First-principles data

formula & symmetry & functional & remark & result \\
\hline
film of orthorhombic Ag₃Sn (001) on tetragonal BaTe₃ (101) & - & r²SCAN+rVV10 & this method failed a lab check: work of separation & work of separation W_sep 0.80 J/m^2 \\
Ti₃Ni₄Si₄ & Immm & r2SCAN & metallic, and in good metals electrons carry most of the heat & K/G 1.65; longitudinal wave speed c_L 7.66 km s⁻¹; shear-wave speed c_s 4.43 km s⁻¹; mean acoustic wave velocity 4.92 km s⁻¹; characteristic Debye temperature Θ 626 K; κ_min 1.7 W m⁻¹ K⁻¹ \\
CaCr(PO4)2 & C2/m & r²SCAN+U & - & elastic shear modulus 58.7 GPa; elastic modulus 144 GPa; Poisson ratio 0.22; ρ 3.34 g/cm^3; bulk modulus −V(∂P/∂V) 76.3 GPa; universal elastic anisotropy index 0.68 \\
Ba5Ge4 & C2/m & r2SCAN & - & Bader volume averaged over Ba sites 31.8 Å³; Bader volume averaged over Ge sites 38.6 Å³ \\